Computed values

Hg2Be3Se3Te2 [Cm], -2% uniaxial strain along [010] | SevenNet-0 (machine-learned potential) | energy difference ΔE with respect to the unstrained lattice: 1.574 meV atom⁻¹ | longitudinal stress in uniaxial tension (+) or compression (−): -1.064 GPa
orthorhombic Zr3PbC [No. 63], (010) plane strained biaxially by -1.6% | PET-OMat-S (machine-learned potential) | energy difference ΔE with respect to the unstrained lattice: 4.964 meV atom⁻¹ | mean biaxial stress (tension positive): -2.513 GPa
orthorhombic BaS2 [No. 71], (010) plane strained biaxially by +2.4% | DFT-r2SCAN | energy difference ΔE with respect to the unstrained lattice: 6.142 meV atom⁻¹ | mean biaxial stress (tension positive): 1.343 GPa
Ba2TlPCl2 [P-6m2], +4.5% biaxial strain in the (0001) plane, other dimensions held | MACE-MPA-0 (machine-learned potential) | energy difference ΔE with respect to the unstrained lattice: 23.06 meV atom⁻¹ | mean biaxial stress (tension positive): 1.945 GPa